DFT results

Compound & Symmetry & Functional & Remark & Magnetic moment [μB per formula unit] \\
\hline
MnNF & Pmn2_1, orthorhombic & r2SCAN & - & 0.00 \\
CoPt8 & I4/mmm & LDA (VWN) & - & 3.86 \\
Sr2ZrNbO6 & P2_1/c, monoclinic & r2SCAN & the magnetic order is undecided & 0.00 \\
PbAs2O6 & P-31m, trigonal & HSE06 & - & 0.00 \\
Si16Sb6As32Te9 & P-3, trigonal & r2SCAN+rVV10 & - & 0.00 \\
CdZn2InTe4 & R3m & r2SCAN & - & 0.00 \\
AcRuCoO6 & P-31m, trigonal & PBEsol & another spin order may be lower & 1.03 \\
Pd2Tl2Pb13 & I4/m & r2SCAN & - & 0.00 \\